- calcium platinum phosphide Ca3Pt2P3 (space group Cmcm): DFT-r2SCAN energy above the ground-state hull 49 meV per atom, atomization energy per atom 4.71 eV atom⁻¹, electronic density of states at the Fermi level N(E_F) 0.25 per eV per atom, unrenormalized Sommerfeld coefficient γ_0 4.80 mJ/(mol K²), crystal density 6.18 g/cc, formation energy with SOC -1.224 eV atom⁻¹
- neodymium yttrium sulfide NdY3S6 (space group P2_1/m): DFT-r2SCAN S_vib at 50 K 25 J/(mol K), S_vib at 100 K 91 J/(mol K), S_vib at 200 K 214 J/(mol K), S_vib at 298 K 302 J/(mol K), S_vib at 600 K 469 J/(mol K), S_vib at 1000 K 595 J/(mol K)
- CmTeCl (space group P4/nmm): r2SCAN+rVV10 constant-volume heat capacity at 50 K 1.37 k_B per atom, constant-volume heat capacity at 100 K 2.29 k_B per atom, constant-volume heat capacity at 200 K 2.78 k_B per atom, constant-volume heat capacity at 298 K 2.90 k_B per atom, constant-volume heat capacity at 600 K 2.97 k_B per atom, constant-volume heat capacity at 1000 K 2.99 k_B per atom
- nickel vanadium telluride NiV2Te4 (space group C2/m): DFT-r2SCAN energy above the ground-state hull 52 meV per atom, atomization energy per atom 3.72 eV atom⁻¹, electronic density of states at the Fermi level N(E_F) 0.29 per eV per atom, unrenormalized Sommerfeld coefficient γ_0 4.83 mJ/(mol K²), crystal density 6.85 g/cc, formation energy with SOC -0.418 eV atom⁻¹
- Ge3N4 (space group P-43m): r2SCAN, quasi-harmonic to first order, at constant pressure, with the electrons' part, if any heat capacity at constant pressure at room temperature (r2SCAN) 116.9 J/(mol K)
- V8Ga41 (space group R-3): DFT-r2SCAN energy above the ground-state hull 1 meV per atom, atomization energy per atom 3.31 eV atom⁻¹, electronic density of states at the Fermi level N(E_F) 0.26 per eV per atom, unrenormalized Sommerfeld coefficient γ_0 30.4 mJ/(mol K²), crystal density 6.64 g/cc; vs observed: density = 6.49 g/cm³ (single crystal)
- delafossite CuInO2: DFT-r2SCAN constant-volume heat capacity at 50 K 19.6 J/(mol K), constant-volume heat capacity at 100 K 39.2 J/(mol K), constant-volume heat capacity at 200 K 66.0 J/(mol K), constant-volume heat capacity at 298 K 80.0 J/(mol K), constant-volume heat capacity at 600 K 93.6 J/(mol K), constant-volume heat capacity at 1000 K 97.6 J/(mol K)
- barium strontium magnesium fluoride BaSrMg2F8 (space group I-4): DFT-r2SCAN S_vib at 50 K 35 J/(mol K), S_vib at 100 K 106 J/(mol K), S_vib at 200 K 235 J/(mol K), S_vib at 298 K 332 J/(mol K), S_vib at 600 K 524 J/(mol K), S_vib at 1000 K 673 J/(mol K)
- PtNi7 (space group P-6m2): PBEsol+DMFT electronic specific heat coefficient C_el/T 137.12 mJ/(mol K²)
- yttrium copper platinum oxide YCu3Pt4O12 (space group Im-3): r2SCAN+U energy above the ground-state hull 101 meV per atom, electronic density of states at the Fermi level N(E_F) 0.28 per eV per atom, unrenormalized Sommerfeld coefficient γ_0 13.2 mJ/(mol K²), crystal density 9.68 g/cc, formation energy with SOC -1.109 eV atom⁻¹
- Sc6FeCu5 (space group Immm): DFT-r2SCAN energy above the ground-state hull 46 meV per atom, atomization energy per atom 4.23 eV atom⁻¹, electronic density of states at the Fermi level N(E_F) 0.77 per eV per atom, unrenormalized Sommerfeld coefficient γ_0 21.7 mJ/(mol K²), crystal density 5.31 g/cc
- amorphous As22In18Se60: r2SCAN+rVV10 (remark: a learned potential made the glass) S_vib(300 K) 5.05 k_B per atom, vibrational zero-point energy 24.7 meV per atom